Task: estimate the r²SCAN result for TlEuMo2O8 [Pbcn].
Answer: magnitude of the Eu spin magnetic moment with spin-orbit coupling 5.91 Bohr magnetons and net spin magnetisation including spin-orbit coupling 5.98 μB per formula unit

Q: What does r²SCAN give for Ag3OsBr2F6 [C2/m]?
A: The magnitude of the Os spin magnetic moment with spin-orbit coupling is 1.34 Bohr magnetons.

Task: estimate the r²SCAN result for Ti3Ta2Al2 [R-3m].
Answer: magnitude of the Ta spin magnetic moment with spin-orbit coupling 0.25 Bohr magnetons

Task: estimate the r²SCAN result for Cu2MnTe4 [Imma].
Answer: magnitude of the Mn spin magnetic moment with spin-orbit coupling 3.73 Bohr magnetons and net spin magnetisation including spin-orbit coupling 3.08 μB per formula unit

Q: What does r2SCAN+U+rVV10 give for Tl3Cd2MnCl9 [P-3m1]?
A: The magnitude of the Mn spin magnetic moment with spin-orbit coupling is 4.44 Bohr magnetons.

Task: estimate the r²SCAN result for Pb2YbSbO6 [C2/m].
Answer: magnitude of the Yb spin magnetic moment with spin-orbit coupling 0.86 Bohr magnetons and net spin magnetisation including spin-orbit coupling 0.91 μB per formula unit

Q: What does r2SCAN+U give for CePu2O6 [P-3m1]?
A: The magnitude of the Pu spin magnetic moment with spin-orbit coupling is 3.48 Bohr magnetons.

Task: estimate the r²SCAN result for NbVPt6 [P4/mmm].
Answer: magnitude of the Nb spin magnetic moment with spin-orbit coupling 0.15 Bohr magnetons, magnitude of the V spin magnetic moment with spin-orbit coupling 1.99 Bohr magnetons and net spin magnetisation including spin-orbit coupling 2.22 μB per formula unit

Task: estimate the r²SCAN result for Ni2IrZn [Cm].
Answer: magnitude of the Ir spin magnetic moment with spin-orbit coupling 0.19 Bohr magnetons

Q: What does r²SCAN give for SrIrCu [Imma]?
A: The magnitude of the Ir spin magnetic moment with spin-orbit coupling is 0.25 Bohr magnetons and the net spin magnetisation including spin-orbit coupling is 0.27 μB per formula unit.

Task: estimate the r²SCAN result for Cs3Pu(PO4)2 [C2/m].
Answer: magnitude of the Pu spin magnetic moment with spin-orbit coupling 4.28 Bohr magnetons and net spin magnetisation including spin-orbit coupling 4.86 μB per formula unit

Task: estimate the r²SCAN result for PaFe2B6 [Immm].
Answer: magnitude of the Fe spin magnetic moment with spin-orbit coupling 1.50 Bohr magnetons and net spin magnetisation including spin-orbit coupling 2.93 μB per formula unit